Calculated properties

compound  symmetry  functional  remark  result
In2Al2O3S3  #146  PBE  -  unit cell volume (hexagonal axes, Z = 3) 451.0 Å³
OsTc7N4  P-3m1  r2SCAN  -  unit cell volume 133.3 Å³; number of atoms in the cell 12
PrPt  #62  rev-vdW-DF2  -  unit cell volume 194.6 Å³; number of formula units Z 4
1T''-vanadium ditelluride  #12  rev-vdW-DF2  -  unit cell volume 435.5 Å³; number of formula units Z 6; volume per atom 24.19 Å³
SnGeSiC7  #8  PET-MAD-S 1.6 (machine-learned potential)  -  unit cell volume 191.4 Å³; number of formula units Z 2
In2PBr  #31  PBE+D3(BJ)  -  unit cell volume 236.5 Å³; number of atoms in the cell 8
ScIrCoSn  #216  r²SCAN+rVV10  -  unit cell volume (16 atoms) 255.1 Å³
Sr2SiS4  #4  r2SCAN  -  unit cell volume (Z = 2) 346.6 Å³; volume per atom 24.76 Å³
NaBeAsO4  I-4  r²SCAN+rVV10  -  unit cell volume (Z = 2) 165.9 Å³
MnCo5Sb  P4/mmm  LDA  -  unit cell volume 82.23 Å³; number of formula units Z 1
Cs4Au4Se2TeS  #44  LDA  doubtful: it relaxed to a cell whose proportions differ from the given one's by over 8%  unit cell volume 776.4 Å³; number of formula units Z 2
HgGeSe  P21/m  PET-OMat-S (machine-learned potential)  doubtful: it relaxed to a cell whose proportions differ from the given one's by over 8%  unit cell volume 170.8 Å³; number of atoms in the cell 6
VRuAu2  #123  PBEsol  -  unit cell volume 60.10 Å³; number of atoms in the cell 4
DyCuGe  #186  r²SCAN+rVV10  -  unit cell volume 110.5 Å³; number of formula units Z 2
VIrCo  #194  PBEsol  -  unit cell volume (Z = 2) 72.96 Å³
Mg3SeTe2  #44  SevenNet-0 (machine-learned potential)  -  unit cell volume (Z = 2) 379.1 Å³